We ran DFT (r2SCAN) on As2 Ca1 Sr2 [P21/m, no. 11] and found that its total spin moment is 0.00 μB/formula unit.
When As2 Hf5 N8 Te2 Zr3 [P3m1, no. 156] is calculated with DFT (r2SCAN), the magnetic moment per formula unit is 0.00 μB.
When Ca3 Pb1 Se4 [I4/mmm, no. 139] is calculated with r²SCAN+rVV10, the magnetic moment is 0.00 μB per formula unit.
We ran r²SCANh on Al35 As18 Cr1 P18 [Pm, no. 6] (remark: the magnetic order is undecided) and found that its net magnetic moment is 3.00 μB/formula unit.
We ran DFT (r2SCAN) on Ac3 Mn1 Si5 [Fdd2, no. 43] and found that its total magnetic moment per formula unit is 3.77 μB.
When P6 Ru1 S2 [C2/m, no. 12] is calculated with DFT (r2SCAN), the magnetic moment per formula unit is 0.00 μB.
We ran r²SCAN+rVV10 on Eu2 H3 I1 [P-3m1, no. 164] (remark: the magnetic order is undecided) and found that its total magnetic moment per formula unit is 14.00 μB.
We ran r²SCAN+rVV10 on Cd4 Se3 Te1 [Pmm2, no. 25] and found that its net magnetic moment per formula unit is 0.00 μB.
We ran DFT (r2SCAN) on Bi2 S5 Sn1 [C2/m, no. 12] and found that its net magnetic moment is 0.00 μB/formula unit.
We ran LAK on Co2 Mg1 [Fd-3m, no. 227] and found that its net moment per formula unit is 3.39 μB.
When Ag3 Pd2 Ti3 [R-3m, no. 166] is calculated with PBEsol+SOC (remark: another spin order may be lower), the magnetic moment is 0.67 μB per formula unit.
When Nb2 O8 Ti1 V1 [Cm, no. 8] is calculated with rev-vdW-DF2 (remark: another spin order may be lower), the net moment per formula unit is 2.27 μB.
When Mo5 P4 Te2 [R3m, no. 160] is calculated with r²SCAN+D4, the net moment is 0.00 μB/formula unit.
We ran HSEsol on Ga1 In15 Se16 Te8 [Cm, no. 8] and found that its net magnetic moment is 0.00 μB per formula unit.
We ran DFT (r2SCAN) on BaPdO2 [Cmcm] and found that its total magnetic moment is 0.00 μB/formula unit.
We ran DFT (r2SCAN) on Al2 Au4 Pu3 [C2/m, no. 12] and found that its net moment per formula unit is 0.00 μB.